First-principles data

We ran HSE06 on NbRe₄ (I4/mmm) (remark: doubtful: it includes the strain energy of another functional's geometry) and found that its ΔHf is 0.03 eV per atom.

When euclase (AlBeHO₅Si) is calculated with r2SCAN (remark: without LO-TO splitting), the ω_max(Γ) is 3735 cm^-1.

When Cs₃NaPt₂(CN)₈·3H₂O (C2/c) is calculated with r2SCAN+rVV10 shifted to the HSE06 gap, the nb(589 nm) is 1.78, the refractive index (589 nm, nearly ⊥ ab plane) is 1.82 and the 589 nm refractive index along an indicatrix axis inclined at 9° to a is 1.85.

When LiNaS₄Ta₂ (P3̄m1) is calculated with HSE06, the calculated smallest direct band-gap energy Eg,dir is 2.03 eV, the calculated energy gap including spin-orbit interaction is 1.05 eV and the calculated minimum direct band gap with spin-orbit coupling is 1.88 eV.

We ran r2SCAN + SOC on p-type transport in LaNaO₈S₂ (P1̄) (remark: The holes are so heavy that they may hop rather than move in bands, which the calculation assumes) and found that its S (900 K, doping 1e+18 cm⁻³) is 799 μV K⁻¹, its S (900 K, doping 1e+19 cm⁻³) is 600 μV K⁻¹, its S (900 K, doping 1e+20 cm⁻³) is 402 μV K⁻¹ and its S (900 K, doping 1e+21 cm⁻³) is 202 μV K⁻¹.

We ran PBEsol on AsRbSn (R3m) (remark: without LO-TO splitting) and found that its ω_max(Γ) is 211 cm^-1.

We ran CCSD(T) embedded in RPA+ on Zr migration by the interstitial mechanism in BAs (zinc-blende, charge 0) (remark: The region's orbitals weren't clearly set apart from the rest in both structures, so the two regions may not be alike; The program warned of embedding_orbital_count_uncertain; this method missed its lab check) and found that its 3D migration barrier is 2.34 eV.

When amorphous Ge-Se-Te (31 at.% Se and 19 at.% Te, balance Ge) is calculated with r2SCAN+rVV10 (remark: a learned potential made the glass), the average Born effective charge of Ge is 2.10 e, the average Born effective charge of Se is -2.22 e and the average Born effective charge of Te is -1.89 e.

When a film of NbAs(001) on Hf₅Te₄(110) is calculated with r2SCAN+rVV10, the shortest nearest-neighbour distance across the interface is 2.67 Å.

We ran r2SCAN on Fe₂Pd₇ (C2/m) and found that its largest atomic magnetic moment is 3.55 μB, its spontaneous magnetization is 0.79 T, its absolute value of the spin polarization at EF is 65 % and its min(E_non-FM) − EFM is 15 meV per magnetic atom.

We ran r2SCAN on LaMg2Si2 (I4/mmm) and found that its shortest Si–Si bond length is 2.42 Å, its distance between the nearest magnesium and silicon atoms is 2.73 Å and its distance between the nearest lanthanum and silicon atoms is 3.30 Å.

When substitutional Ti on the Mg site in amorphous Al₂MgO₄ (⟨…⟩ over sites) is calculated with HSE06 (remark: this method failed its lab check; a learned potential made the glass; only 3 of 6 sites gave a value), the U_eff = E(q+1) + E(q−1) − 2E(q) at q = 0 is 0.88 eV.

When a film of cubic La(111) on TiRu(111) is calculated with r2SCAN+rVV10, the ideal work of separation (W_sep) is 3.84 J/m2, the shortest nearest-neighbour distance across the interface is 2.49 Å and the contact potential difference (CPD) is -0.86 eV.

We ran r2SCAN+rVV10 and r2SCAN on As₂La (P2₁/c) and found that its mean optical dielectric constant is 16.06.

We ran LDA on substitutional Te on the Se site (site 3 of 3) in Nb₂S₅Se₃W₂ (P1) (1/6 substitution) (remark: doubtful: it includes the strain energy of another functional's geometry) and found that its substitution energy is 0.77 eV.

When the Mo-Ge pair (Mo_In–Ge_In) in cubic In₂O₃ is calculated with HSE06, the net magnetic moment of the defect with charge +4 is 0 μB and the net magnetic moment of the defect with charge +3 is 1 μB.